First-principles data

Calculations on Tl3Y3NpSe8 [R-3m] with r2SCAN+rVV10 yield a volume of 30.3 Å³/atom.

Calculations on In2CrO3 [No. 6] with r2SCAN+U yield a net moment of 0.00 μB/atom.

Calculations on Ti3N2O3 [Cmcm] with DFT-PBEsol yield a lowest optical phonon at the zone centre (negative if imaginary) of 128.0 cm⁻¹, a mean electronic relative permittivity of 8.658 and a long-wavelength refractive index (mean over directions) of 2.942.

Calculations on Sc3Ni2Al [No. 123] with DFT-r2SCAN yield an electrons per atom (filled shells, Sc 3d) of 1.9, a band centre from the Fermi level (filled shells, Sc 3d) of -2.07 eV, an electrons per atom (filled shells, Ni 3d) of 8.9, a band centre from the Fermi level (filled shells, Ni 3d) of -2.10 eV, an electrons per atom (filled shells, Al 3p) of 2.5 and a band centre from the Fermi level (filled shells, Al 3p) of -2.44 eV.

Calculations on FeRu3 [No. 194] with DFT-r2SCAN yield a bulk modulus of 261 GPa.

With r2SCAN+rVV10, we obtain for Fe2Ga2Te5 [No. 164] (remark: not the ground state) a density of 6.000 g/cm³, a mean distance to the nearest neighbour of 2.653 Å, a lattice constant a of 4.072 Å, a lattice constant c of 17.14 Å and a mean distance from the Te site to its first shell of neighbours of 2.732 Å.

Calculations on Ti3Si [P42/n] with DFT-r2SCAN yield an elastic constant (C16) of -3.5 GPa.

With r2SCAN+rVV10, we obtain for RaIF [No. 129] an energy above hull of 0.0 meV/atom, a cohesive energy of 4.51 eV/atom, a density of 6.75 g/cm³ and a formation energy with spin-orbit coupling of -3.162 eV/atom.

With DFT-r2SCAN, we obtain for Sn2Ge8Se5STe4 [No. 38] (remark: doubtful: the cell and its end members may not have kept one structure) an energy of mixing from SnGe4Se3Te2 and SnGe4S3Te2 in the I4mm structure of -4.396 meV/atom.

Calculations on electrons in Ag2CdSiTe3S [Cm] with r2SCAN+SOC (remark: The undoped crystal's own electrons and holes change the coefficient by 10 μV/K or more up to 10¹⁸ per cm³ at 900 K, and the second set's often at heavier doping and lower temperature too. Those values hang on the gap, and on giving electrons and holes the same relaxation time. r2SCAN usually makes a gap too narrow. HSE06 gives these bands a gap of 1.13 eV) yield a Seebeck coefficient at 600 K (doping 1e+18 per cm³) of -352 μV/K, a Seebeck coefficient at 600 K (doping 1e+19 per cm³) of -180 μV/K and a Seebeck coefficient at 600 K (doping 1e+20 per cm³) of -95 μV/K.

Calculations on Sr7Sn3N2 [No. 65] with DFT-r2SCAN yield an electrons per atom (filled shells, Sn 5s) of 1.7, a band centre from the Fermi level (filled shells, Sn 5s) of -6.79 eV, an electrons per atom (filled shells, Sn 5p) of 3.8, a band centre from the Fermi level (filled shells, Sn 5p) of -1.42 eV, an electrons per atom (filled shells, N 2p) of 4.9 and a band centre from the Fermi level (filled shells, N 2p) of -1.52 eV.

Calculations on (NH4)2H2P2O6 [Pccn] with r2SCAN+SOC yield a r2SCAN gap with the coupling of 5.79 eV.

Calculations on GdRe4Si2 [Pnnm] with DFT-r2SCAN yield a highest mode slope of 3.1 cm-1/GPa, a highest mode Gruneisen parameter of 1.79, a least Gruneisen parameter of modes from 50 cm-1 of 1.01 and a bulk modulus of 251 GPa.

With r2SCAN+SOC, we obtain for stibnite Sb2S3 [No. 62] a undoped carriers of each sign (900 K) of 3e+16 per cm³.

With DFT-r2SCAN, we obtain for Ba2ScO3Br [No. 129] a hole mass (in the ab plane) of 1.7 m_e.

With DFT-r2SCAN, we obtain for CuAl4Sb3Te2 [No. 119] a shear modulus of 30 GPa and a Young's modulus of 76 GPa.

With DFT-r2SCAN, we obtain for HfNbMnCo [No. 216] a reflectance (450 nm) of 57 %, a reflectance (550 nm) of 54 %, a reflectance (633 nm) of 55 % and a reflectance (650 nm) of 55 %.

With DFT-r2SCAN, we obtain for MgRhPd6 [No. 123] a unscreened plasma energy of free electrons of 4.68 eV, a least unscreened plasma energy over polarisations of 3.84 eV, a plasmonic quality −ε1/ε2 at 633 nm of 0.62, a sunlight absorbed by an opaque piece of 29 %, a daylight through a 10 nm film of 21 % and a width of hyperbolic range of 0.00 eV.

Calculations on the PbBr2(001)/WS2(0001) heterojunction with r2SCAN+rVV10 with HSE06 band edges yield a valence offset (film less substrate) of -1.47 eV.

With r2SCAN+rVV10, we obtain for TiRh3Bi12 [R-3] a density of 10.26 g/cm³, an energy above competing phases of 107 meV/atom, a cohesive energy of 3.40 eV/atom and a states at Fermi level of 0.40 per eV per atom.

With PBEsol+D3, we obtain for RbLaS2 [No. 166] a mean electron mass of 0.60 m_e.

With DFT-r2SCAN, we obtain for Ca3Mn2O7 [No. 63] a mean spins with what they induce (Mn) of 2.93 μB.

Calculations on Al2CO [No. 122] with GAM (remark: without LO-TO splitting) yield a top optical phonon of 810 cm-1.

Calculations on Y6Cu8P8O3 [No. 21] with DFT-r2SCAN yield a states at the Fermi level per eV per atom of its element (Y 4d) of 0.18, a states at the Fermi level per eV per atom of its element (Cu 3d) of 0.085, a states at the Fermi level per eV per atom of its element (P 3p) of 0.24 and a states at the Fermi level per eV per atom of its element (O 2p) of 0.019.

Calculations on CdHgSe2 [R3m] with DFT-HSE06 yield a calculated smallest direct gap of 0.476 eV.

With DFT-r2SCAN, we obtain for TiCuGa2 [No. 12] a volume of 14.3 Å³/atom.

With DFT-r2SCAN, we obtain for Sr2LaSbO6 [No. 14] an energy above hull of 0.0 meV/atom, a cohesive energy of 5.56 eV/atom, a density of 5.85 g/cm³ and a formation energy with spin-orbit coupling of -2.848 eV/atom. As measured, Sr2LaSbO6 (cubic, Fm-3m) has a density of 5.91 g/cm³.

Calculations on CaLaZnGe [No. 216] with DFT-r2SCAN yield a mean Bader charge (Ca) of 1.32 e, a mean Bader charge (La) of 1.28 e, a mean Bader charge (Zn) of -0.90 e and a mean Bader charge (Ge) of -1.70 e.

Calculations on Sr2MgO2Cl2 [I4/mmm] with DFT-HSE06 yield a calculated band gap of 5.32 eV.

Calculations on Nb2Co2Pd [No. 127] with DFT-r2SCAN yield a largest spin moment within a sphere of 0.76 μB, a mean spin splitting in the top 1 eV of filled states of 0.061 eV, a mean spin splitting in the bottom 1 eV of empty states of 0.069 eV, a largest spin polarisation of a current of 38 % and a best other order less best altermagnet of 6.3 meV per magnetic atom.

Calculations on C6H12F6N2OSi [No. 4] with r2SCAN+rVV10 yield a field gradient Vzz (Si) of -0.91 ×10²¹ V/m², a field gradient's asymmetry (Si) of 0.27, a field gradient Vzz (O) of -13.9 ×10²¹ V/m², a field gradient's asymmetry (O) of 0.79, a quadrupole coupling size (O) of 8.60 MHz and a highest NQR line (O) of 2.35 MHz.

With r2SCAN shifted to the HSE06 gap, we obtain for AgCuHgSiS4 [No. 82] a refractive index at long wavelengths of 2.65, an electronic permittivity of 7.02, a refractive index at 589 nm of 2.95, a birefringence at long wavelengths of 0.096, a birefringence at 589 nm of 0.203 and an onset of direct absorption at 1 per μm of 1.49 eV.